- MnPSe4 (space group C2/m): r²SCAN+rVV10 (remark: without LO-TO splitting) highest phonon wavenumber at q = 0 (without LO–TO splitting) 374 cm⁻¹
- P63/mmc PtSb(10-11) on a Fm-3m Cu(111) substrate: r²SCAN+rVV10 ideal work of separation 2.40 J/m^2, shortest interatomic distance across the interface 2.41 Å, contact potential difference Φ(PtSb) − Φ(Cu) 0.0789 eV
- Sn3Si2 (space group I41/amd): PBEsol lowest ω_opt(Γ) (< 0 if imaginary) 35.32 cm⁻¹
- InBiTe (space group Pnma): r²SCAN with spin–orbit coupling (remark: The undoped crystal's own electrons and holes change the coefficient by 10 μV/K or more up to 10¹⁹ per cm³ at 600 K and up to 10²⁰ at 900 K, and the second set's often at heavier doping and lower temperature too. Those values, of which some even have their sign reversed, hang on the gap, and on giving electrons and holes the same relaxation time. r2SCAN usually makes a gap too narrow. HSE06 gives these bands a gap of 0.37 eV) undoped electrical conductivity over relaxation time along the c axis at 300 K 0.0015 ×10¹⁸ per Ω m s, undoped electrical conductivity over relaxation time along the c axis at 600 K 0.080 ×10¹⁸ per Ω m s, undoped electrical conductivity over relaxation time along the c axis at 900 K 0.41 ×10¹⁸ per Ω m s